| Crystal | Symmetry | Theory | ΔEf [eV atom⁻¹] |
|---|---|---|---|
| FeP2O7 | P21, No. 4 | DFT (r2SCAN) | -2.00 |